{"compound": "Ba2AlSi(010) slab", "space_group": "No. 38", "method": "r²SCAN", "remark": "on (010), with the saddle 0.13 eV below the gas", "activation barrier Ea for dissociative adsorption of NH3(g) calculated with the r2SCAN functional [eV]": 0.00}